RhTa3S6 (P6_322) was studied in r2SCAN, where its C11 equals 239 GPa, its C12 equals 72.4 GPa, its C13 equals 52.9 GPa, its C33 equals 171 GPa and its C44 equals 70.8 GPa.
cattierite (cobalt disulphide) was studied in r2SCAN, where its unscreened free-electron (Drude) plasma energy equals 2.52 eV, its solar absorptance of an opaque sample equals 61 %, its daylight transmission at 10 nm thickness equals 39 % and its average imaginary part of the interband relative permittivity (800–2500 nm) equals 12.